Computed values

Compound, Symmetry, Case, Functional, Thermopower at 900 K for a doping level of 1e+18 cm⁻³ [uV/K], Thermopower at 900 K for a doping level of 1e+19 cm⁻³ [uV/K], Thermopower at 900 K for a doping level of 1e+20 cm⁻³ [uV/K]
CaAgGaF6, P-31c, electrons, HSE06+SOC, -559, -362, -178